crystal & symmetry & functional & result & measured \\
\hline
Au$_2$SiTe$_3$ & Cc, monoclinic & r2SCAN+rVV10 & E_above_hull 72 meV/atom; E$_{coh}$ 3.34 eV per atom; ρ 8.00 g/cm^3; formation enthalpy with spin-orbit coupling 0.010 eV per atom & - \\
C$_{20}$H$_{17}$NO$_2$ & P1, triclinic & r2SCAN+rVV10 & E_above_hull 166 meV/atom; E$_{coh}$ 5.22 eV per atom; ρ 1.42 g/cm^3 & - \\
In(TeO3)Br & P21/c & r2SCAN+rVV10 & E_above_hull 0.0 meV/atom; E$_{coh}$ 3.89 eV per atom; ρ 5.95 g/cm^3; formation enthalpy with spin-orbit coupling -1.348 eV per atom & - \\
Na$_4$Cr$_3$NpS$_8$ & R$\bar{3}$m, rhombohedral & r2SCAN & E_above_hull 55 meV/atom; E$_{coh}$ 4.05 eV per atom; ρ 3.97 g/cm^3; formation enthalpy with spin-orbit coupling -1.364 eV per atom & - \\
BaSr$_2$Cr$_2$O$_8$ & C2, monoclinic & r2SCAN+U & E_above_hull 1 meV/atom; ρ 4.86 g/cm^3 & - \\
Ca2TeO5 & C2/c & r2SCAN & E_above_hull 40 meV/atom; E$_{coh}$ 4.92 eV per atom; ρ 4.67 g/cm^3; formation enthalpy with spin-orbit coupling -2.330 eV per atom & - \\
K$_2$CrHf$_2$Se$_6$ & C2/m, monoclinic & r2SCAN+rVV10 & E_above_hull 3 meV/atom; E$_{coh}$ 4.61 eV per atom; ρ 5.40 g/cm^3; formation enthalpy with spin-orbit coupling -1.414 eV per atom & - \\
NiSeO$_4$ (nickel(II) selenate) & Cmcm, orthorhombic & r2SCAN+U & E_above_hull 0.0 meV/atom; ρ 4.77 g/cm^3 & density = 4.808 g/cm³ (NiSO4 type, 298 K, X-ray density, X-ray powder diffraction) \\
Lu$_2$GeO$_5$ & Pnma, orthorhombic & r2SCAN & E_above_hull 18 meV/atom; E$_{coh}$ 6.48 eV per atom; ρ 8.38 g/cm^3 & - \\
Ca$_3$(PO$_4$)$_2$ (tricalcium orthophosphate) & P2$_1$/c, monoclinic & r2SCAN & E_above_hull 56 meV/atom; E$_{coh}$ 5.83 eV per atom; ρ 2.53 g/cm^3 & density = 2.86 g/cm³ (α); Ca3(PO4)2 (phase not stated): cohesive energy = 7278 kJ/mol, or 5.8024 eV per atom (298.15 K, enthalpy of atomisation at 298 K) \\
Cs2Cu3IrF12 & R-3m & r2SCAN & E_above_hull 0.0 meV/atom; E$_{coh}$ 3.85 eV per atom; ρ 5.02 g/cm^3; formation enthalpy with spin-orbit coupling -2.154 eV per atom & - \\
NiGeSe$_3$ & C2/m, monoclinic & r2SCAN+rVV10 & E_above_hull 49 meV/atom; E$_{coh}$ 3.70 eV per atom; ρ 5.26 g/cm^3 & - \\
KSn2VCl8 & P-1 & r2SCAN+U+rVV10 & E_above_hull 42 meV/atom; ρ 3.18 g/cm^3; formation enthalpy with spin-orbit coupling -1.432 eV per atom & - \\
C16H14FeN5O3S & P-1 & r2SCAN+rVV10 & E_above_hull 296 meV/atom; E$_{coh}$ 5.01 eV per atom; ρ 1.65 g/cm^3 & - \\
CaB$_{12}$H$_{12}$ (calcium closo-dodecaborate) & C2/c, monoclinic & r2SCAN & E_above_hull 0.0 meV/atom; E$_{coh}$ 4.54 eV per atom; ρ 1.31 g/cm^3 & - \\
NaCrSnF$_6$ & P$\bar{3}$1c, trigonal & r2SCAN+U & E_above_hull 40 meV/atom; ρ 3.94 g/cm^3; formation enthalpy with spin-orbit coupling -2.811 eV per atom & - \\